Computed values

compound & symmetry & case & lab value & theory & remark & result \\
\hline
La6IrTe2 & P-62m, no. 189 & - & - & r2SCAN+rVV10 & metallic, and in good metals electrons carry most of the heat & Pugh's ductility index (B/G) 1.79; P-wave velocity V_P 3.43 km s⁻¹; sound velocity v_T (shear mode) 1.94 km s⁻¹; average sound velocity 2.16 km s⁻¹; Debye temperature (Θ_D) 206 K; minimum lattice contribution to the thermal conductivity 0.42 W/m·K \\
Sr2Cu2ZrS5 & C2/m & electrons & - & r2SCAN + SOC & The undoped crystal's own electrons and holes change the coefficient by 10 μV/K or more up to 10¹⁹ per cm³ at 600 K and up to 10²⁰ at 900 K, and the second set's often at heavier doping and lower temperature too. Those values hang on the gap, and on giving electrons and holes the same relaxation time. r2SCAN usually makes a gap too narrow. HSE06 gives these bands a gap of 0.91 eV & maximum PF/τ at room temperature 5.5 ×10¹⁰ W/(m K² s); maximum PF/τ at 600 K 16 ×10¹⁰ W/(m K² s); maximum PF/τ at 900 K 23 ×10¹⁰ W/(m K² s) \\
LaCrFe11 & Imm2, no. 44 & - & - & r²SCAN & - & shortest Cr–Fe distance 2.38 Å; closest Fe–Fe contact distance 2.38 Å; shortest La–Fe distance 3.07 Å \\
Ba2Ga4AlGe3 & P-4m2, no. 115 & - & - & r²SCAN & - & average volume per atom 23.0 A^3/atom \\
AcGaS3 & C2/m & - & - & r2SCAN+rVV10 shifted to the HSE06 gap & - & n(589 nm) at 35° from c 2.45; RI at 589 nm (along b) 2.53; refractive index at 589 nm in a direction 36° from the a axis 2.56 \\
V2Mo & I4/mmm, no. 139 & - & - & r²SCAN & - & E_f -0.09 eV per atom \\
Zr2FeN & P63/mmc & - & - & TM & - & net spin moment 0.26 Bohr magnetons per atom \\
La6Ag2N & P21/c & - & - & r²SCAN & - & unscreened plasma frequency 1.77 eV; √⟨v_F²⟩ 2.01 ×10⁵ m/s; interconnect figure of merit ρλ 34.0 ×10⁻¹⁶ Ω m²; minimum unscreened plasma frequency 1.56 eV; max. plasma freq. 1.98 eV; ρλ along the most favorable axis 27.6 ×10⁻¹⁶ Ω m² \\
VO(SeO3) & P2_1/c, no. 14 & - & - & HSE06 & - & theoretical band gap E_g 3.46 eV \\
Hg3TeS2F6 & P-3m1, no. 164 & - & - & HSE06 & - & theoretical E_g^dir 2.69 eV; theoretical E_g (with SOC) 2.48 eV; theoretical E_g^dir (with SOC) 2.68 eV \\
Ti2ZnBi & P4/mmm, no. 123 & - & - & r²SCAN & - & maximum local moment m_max 0.98 μB; J_s 0.00 T; magnitude of the spin polarisation P at the Fermi energy 0.00 %; energy of the lowest non-ferromagnetic order relative to the ferromagnetic state -11.9 meV per magnetic atom \\
Ag5Au3S4 & P1, no. 1 & - & - & r²SCAN & - & effective mass of electrons at an angle of 3° to [1−1−1] 0.23 m0; m_n* at 28° to the bc-plane normal 0.45 m0; effective mass of electrons at an angle of 20° to [110] 0.76 m0 \\
Hf2Zr3In & Pmc2_1, no. 26 & - & - & r²SCAN & - & Re(ε) at 633 nm -1.1; ε″(633 nm) 25 \\
SrMgSSe & R3m, no. 160 & - & - & HSE06+BSE & - & 589 nm refractive index with excitonic contributions included 2.561 \\
Cs3BaMg2Br9 & P-3m1 & - & - & r2SCAN+rVV10 & - & hull distance 58 meV/atom; atomisation energy per atom 3.44 eV per atom; density ρ 4.08 g/cm³ \\
Rb2NaMnF6 & I4/mmm, no. 139 & - & - & r2SCAN+U & - & net spin moment 0.40 Bohr magnetons per atom \\
Ba2SrCl6 & P-62m, no. 189 & - & - & EV93 & - & conduction-band effective mass 0.68 m0 \\
CaIrGe2 & Cmcm, no. 63 & - & - & r²SCAN & - & average volume per atom 19.0 A^3/atom \\
MgV2O4 & P1 & - & MgV2O4 (magnesiocoulsonite, spinel, Fd-3m): density = 4.31 g/cm³ (natural mineral) & r2SCAN+U & - & hull distance 15 meV/atom; density ρ 4.22 g/cm³ \\
AcCl3 & P6_3/m, no. 176 & magnesium on the actinium site & - & HSE06 & - & ε(−/+) − E_v 1.32 eV; E_c − ε(−/+) 5.06 eV \\
β-Ca2SiO4 & - & electron transport & - & HSE06 + SOC & - & Seebeck coefficient at 900 K and a carrier concentration of 1e+18 cm⁻³ -541 μV K⁻¹; Seebeck coefficient at 900 K and a carrier concentration of 1e+19 cm⁻³ -344 μV K⁻¹; Seebeck coefficient at 900 K and a carrier concentration of 1e+20 cm⁻³ -161 μV K⁻¹ \\
Nb2Mo3Se10 & Cm, no. 8 & - & - & GFN1-xTB (tight binding) & doubtful: it relaxed to a cell whose proportions differ from the given one's by over 8% & electronic density of states near the Fermi level (within about 0.4 eV) 0.598 states/eV per atom \\
ordered Cd0.25Zn0.75O & Pmn2_1, no. 31 & - & - & r²SCAN & signs depend on the cell's orientation & lattice contribution to the linear electro-optic coefficient r33 1.90 pm/V; lattice contribution to the linear electro-optic coefficient r23 -0.18 pm/V; lattice contribution to the linear electro-optic coefficient r13 -0.17 pm/V; lattice contribution to the linear electro-optic coefficient r42 -0.39 pm/V; lattice contribution to the linear electro-optic coefficient r51 -0.45 pm/V \\
CuAl2-type Ta2Ni & - & - & - & r²SCAN & - & L* (CIELAB colour) 81; a* value -1; b* coordinate in CIELAB colour space 7; chroma C* 7 \\